First-principles data

ZnNi2Zr (P63/mmc, #194); r2SCAN meta-GGA; formation energy relative to the convex hull: 0.0 meV/atom; crystal binding energy relative to isolated atoms: 4.55 eV/atom; DOS at the Fermi level: 0.58 per eV per atom; band-structure Sommerfeld coefficient γ_band: 5.48 mJ/(mol K²); ρ: 7.98 g/cm3
Cr2RhC (R3m); r2SCAN meta-GGA; formation energy relative to the convex hull: 71 meV/atom; crystal binding energy relative to isolated atoms: 5.01 eV/atom; DOS at the Fermi level: 0.82 per eV per atom; band-structure Sommerfeld coefficient γ_band: 7.72 mJ/(mol K²); ρ: 8.31 g/cm3
Zr6NbIn5 (Cmmm); r2SCAN meta-GGA; formation energy relative to the convex hull: 32 meV/atom; crystal binding energy relative to isolated atoms: 4.73 eV/atom; DOS at the Fermi level: 0.64 per eV per atom; band-structure Sommerfeld coefficient γ_band: 18.0 mJ/(mol K²); ρ: 7.73 g/cm3
GaPtRhLi (F-43m, #216); r2SCAN meta-GGA; formation energy relative to the convex hull: 0.0 meV/atom; crystal binding energy relative to isolated atoms: 4.62 eV/atom; DOS at the Fermi level: 0.27 per eV per atom; band-structure Sommerfeld coefficient γ_band: 2.52 mJ/(mol K²); ρ: 11.94 g/cm3; energy of formation including the spin-orbit interaction: -0.719 eV/atom
PdRu3Y4 (P4/mmm, #123); r2SCAN meta-GGA; formation energy relative to the convex hull: 18 meV/atom; crystal binding energy relative to isolated atoms: 5.41 eV/atom; DOS at the Fermi level: 0.49 per eV per atom; band-structure Sommerfeld coefficient γ_band: 9.20 mJ/(mol K²); ρ: 7.98 g/cm3
ScCo2SiC (Cmcm); r2SCAN meta-GGA; formation energy relative to the convex hull: 0.0 meV/atom; crystal binding energy relative to isolated atoms: 5.69 eV/atom; DOS at the Fermi level: 0.30 per eV per atom; band-structure Sommerfeld coefficient γ_band: 3.50 mJ/(mol K²); ρ: 5.68 g/cm3
Ir3Co (P63/mmc, #194); r2SCAN meta-GGA; formation energy relative to the convex hull: 46 meV/atom; crystal binding energy relative to isolated atoms: 6.48 eV/atom; DOS at the Fermi level: 0.84 per eV per atom; band-structure Sommerfeld coefficient γ_band: 7.96 mJ/(mol K²); ρ: 19.43 g/cm3; energy of formation including the spin-orbit interaction: 0.041 eV/atom
Zr3Ti3Ga2Si (P-62m); r2SCAN meta-GGA; formation energy relative to the convex hull: 0.0 meV/atom; crystal binding energy relative to isolated atoms: 5.25 eV/atom; DOS at the Fermi level: 0.84 per eV per atom; band-structure Sommerfeld coefficient γ_band: 17.82 mJ/(mol K²); ρ: 5.91 g/cm3
PaMn2O6 (I4/mmm, #139); r2SCAN+U; formation energy relative to the convex hull: 107 meV/atom; DOS at the Fermi level: 0.15 per eV per atom; band-structure Sommerfeld coefficient γ_band: 3.15 mJ/(mol K²); ρ: 7.53 g/cm3; energy of formation including the spin-orbit interaction: -2.615 eV/atom
AuLaSrGe (F-43m, #216); r2SCAN meta-GGA; formation energy relative to the convex hull: 83 meV/atom; crystal binding energy relative to isolated atoms: 4.07 eV/atom; DOS at the Fermi level: 0.06 per eV per atom; band-structure Sommerfeld coefficient γ_band: 0.52 mJ/(mol K²); ρ: 7.56 g/cm3; energy of formation including the spin-orbit interaction: -0.805 eV/atom
FePaAsN (P4/nmm, #129); r2SCAN meta-GGA; formation energy relative to the convex hull: 0.0 meV/atom; crystal binding energy relative to isolated atoms: 5.94 eV/atom; DOS at the Fermi level: 0.20 per eV per atom; band-structure Sommerfeld coefficient γ_band: 1.92 mJ/(mol K²); ρ: 9.84 g/cm3; energy of formation including the spin-orbit interaction: -1.276 eV/atom
CoBiBa2O6 (I4/mmm, #139); r2SCAN meta-GGA; formation energy relative to the convex hull: 70 meV/atom; crystal binding energy relative to isolated atoms: 4.77 eV/atom; DOS at the Fermi level: 0.005 per eV per atom; band-structure Sommerfeld coefficient γ_band: 0.12 mJ/(mol K²); ρ: 7.49 g/cm3; energy of formation including the spin-orbit interaction: -1.908 eV/atom